First-principles data

## GaAl3O6 (space group R-3)
r²SCAN results
explicit (electron-phonon) part of the temperature derivative of the energy gap at 300 K: -0.57 meV/K
explicit (electron-phonon) part of the zero-point shift of Eg: -686 meV
phonon-induced band gap shift at 300 K (fixed lattice, including zero-point motion): -760 meV

## Mg₆SeS₅ (space group C2/m)
r²SCAN results
explicit (electron-phonon) part of the temperature derivative of the energy gap at 300 K: -0.38 meV/K
explicit (electron-phonon) part of the zero-point shift of Eg: -188 meV
phonon-induced band gap shift at 300 K (fixed lattice, including zero-point motion): -247 meV

## ZrMo2O8 (space group C2/m)
r²SCAN results
explicit (electron-phonon) part of the temperature derivative of the energy gap at 300 K: -0.68 meV/K
explicit (electron-phonon) part of the zero-point shift of Eg: -518 meV
phonon-induced band gap shift at 300 K (fixed lattice, including zero-point motion): -637 meV

## Ag2AlBS4 (space group I-4)
r²SCAN results
dE_g/dT at 300 K: -0.36 meV/K
band gap ZPR: -135 meV
Eg(300 K) − Eg(static lattice): -191 meV
thermal shift of the energy gap on going from 0 to 300 K: -56 meV
average electronic permittivity εel: 6.10

## Be2SnSiP4 (space group I-4)
r²SCAN results
lattice dilation term of the bandgap temperature coefficient at 300 K: -0.03 meV/K
lattice expansion contribution to the zero-point renormalization of the band gap: 3 meV
thermal expansion (TE) correction to the static-lattice bandgap at 300 K: -5 meV